Calculated properties

La2MoCrC3 in Cm by r²SCAN -> 5d-projected local density of states at the Fermi level per eV per lanthanum atom 0.47, 4f-projected local density of states at the Fermi level per eV per lanthanum atom 0.092, 4d-projected local density of states at the Fermi level per eV per molybdenum atom 0.94, 3d-projected local density of states at the Fermi level per eV per chromium atom 0.93, 2p-projected local density of states at the Fermi level per eV per carbon atom 0.15
YBiTe3 in P21/m by r2SCAN+rVV10 (remark: without LO-TO splitting) -> maximum zone-center phonon frequency (no LO-TO splitting) 183 cm-1
TiHfCAs in P-6m2 by HSE -> calculated VBM–CBM gap 0.00 eV
Li3Ti3VO8 in C2/m by HSE -> largest magnitude of the magnetisation integrated over one V-centred atomic sphere 2.04 μ_B, largest magnitude of the magnetisation integrated over one Ti-centred atomic sphere 0.55 μ_B
monoclinic AlGa3N4(010) [wurtzite (11-20)] covered by CsCl-type TmTl(100) by r2SCAN+rVV10 with HSE06 band edges (remark: this method failed a lab check: a barrier's change between two metals on one substrate; 4f levels left out) -> Schottky barrier to the conduction band 1.39 eV, Schottky barrier to the valence band 2.34 eV
C26H24Cl6Ga2P2 in P-1 by r2SCAN + SOC -> valence-band spin splitting Δv 0.00 meV, valence-band linear Rashba/Dresselhaus spin-splitting coefficient 0.00 eV Å, CB spin splitting 0.00 meV, k-linear conduction-band spin-splitting coefficient 0.00 eV Å
Ti2MoC2Si in P-6m2 by DFT-LDA -> density of states within about 0.4 eV of the Fermi energy 0.422 states/eV per atom
K2LiScP2 in Ibam by r2SCAN+rVV10 shifted to the HSE06 gap -> index of refraction along a at a wavelength of 589 nm 2.62, n (E ∥ b, λ = 589 nm) 2.52, refractive index for 589 nm light polarised parallel to the c-axis 2.92